Computed values

compound  symmetry  method  result
tetragonal HfO$_{2}$  -  vdW-DF2  unit-cell volume 72.09 Å³; number of atoms in the cell 6
Ga$_{3}$Rh$_{2}$Ni  #123  PET-OMat-S (machine-learned potential)  cell volume V 81.12 Å³; number of formula units Z 1
TaSi$_{3}$CGe$_{3}$  #156  SCAN+rVV10  unit cell volume 147.1 Å³; number of formula units Z 1
NbCoNi4  F-43m  PET-OMat-S (machine-learned potential)  conventional cell volume 287.7 Å³; number of formula units Z 4
In$_{4}$PH$_{4}$I$_{5}$  #3  r2SCAN+rVV10  volume of the conventional unit cell (14 atoms) 393.4 Å³
HgS  #136  PBEsol+D3  unit cell volume 208.0 Å³; number of atoms in the cell 8; volume per atom 26.00 Å³
Nd$_{2}$O$_{2}$Se  #164  optB86b-vdW  cell volume V 97.00 Å³; number of formula units Z 1; volume per atom 19.40 Å³
ZnAg$_{2}$SiS$_{4}$  #121  DFT-r2SCAN  unit-cell volume 332.2 Å³; number of atoms in the cell 16
rock-salt AgI  -  DFT-r2SCAN  cell volume 231.1 Å³; number of atoms in the cell 8; volume per atom 28.89 Å³
Ni$_{7}$Nb$_{6}$  #166  DFT-PBEsol  volume of the conventional unit cell (hexagonal axes, Z = 3) 524.2 Å³
TlBe$_{4}$Ni$_{2}$Mn$_{3}$  #139  r2SCAN+rVV10  unit cell volume 495.2 Å³; number of atoms in the cell 40
Au$_{2}$IrAg$_{3}$  #123  PET-OMAD-S (machine-learned potential)  cell volume V 97.22 Å³; number of atoms in the cell 6
Ni$_{6}$SnCo  #123  MACE-MPA-0 (machine-learned potential)  unit-cell volume (16 atoms) 190.6 Å³
TaMo2  Cmcm  HISS  unit cell volume 193.0 Å³; number of atoms in the cell 12
MnMoP$_{2}$  #194  DFT-r2SCAN  volume of the conventional unit cell 111.6 Å³; number of formula units Z 2
BiSc$_{3}$N  #221  MS2  cell volume 90.90 Å³; number of formula units Z 1
BeMgF$_{4}$  #63  DFT-PBE  cell volume V 269.3 Å³; number of atoms in the cell 24
Nb5Bi  Cmmm  PET-MAD-S 1.6 (machine-learned potential)  volume of the unit cell (Z = 2) 229.0 Å³
Nb$_{5}$Ge  #65  DFT-r2SCAN  cell volume 209.6 Å³; number of formula units Z 2
InBiS3  C2/m  r2SCAN+D3(BJ)  volume of the unit cell (Z = 4) 502.8 Å³; volume per atom 25.14 Å³
Pb$_{2}$TeSe  #123  DFT-PBEsol  volume of the unit cell 123.7 Å³; number of formula units Z 1
CuLi$_{2}$KS$_{2}$  #107  r2SCAN+rVV10  volume of the conventional unit cell (Z = 2) 250.2 Å³; volume per atom 20.85 Å³
CrBaO$_{2}$  #63  r2SCAN+U+rVV10  volume of the unit cell (Z = 4) 266.7 Å³
NbNi2  Immm  DFT-r2SCAN  unit-cell volume (6 atoms) 77.05 Å³
ZnCuPdLa  #160  DFT-r2SCAN  volume of the unit cell (hexagonal axes) 240.5 Å³; number of formula units Z 3; volume per atom 20.04 Å³
Cu$_{2}$ScY  #123  DFT-PBE  cell volume V 76.94 Å³; number of formula units Z 1
NbWTiC$_{3}$  #156  N12  unit cell volume (6 atoms) 60.97 Å³
AuPdSrAsSb  #129  DFT-r2SCAN  cell volume 229.1 Å³; number of formula units Z 2; volume per atom 22.91 Å³
L12 AlCu$_{3}$  -  PET-OMAD-S (machine-learned potential)  cell volume (Z = 1) 47.82 Å³
AuZr  #221  DFT-r2SCAN  cell volume 39.80 Å³; number of formula units Z 1
Co$_{3}$Fe$_{4}$Ge  #166  DFT-r2SCAN  cell volume V (hexagonal axes, 24 atoms) 282.7 Å³
NaHf2Be3  R-3m  DFT-r2SCAN  volume of the unit cell (hexagonal axes) 649.8 Å³; number of atoms in the cell 36